Calculated properties

formula  space group  functional  result
CdIn2SnAs4  I-42m  r²SCAN+rVV10  states at Fermi level with spin-orbit coupling 0.001 per eV per atom
Sc4P3Te  P63/mmc  r2SCAN  band centre from the Fermi level (filled shells, Te 5p) -3.88 eV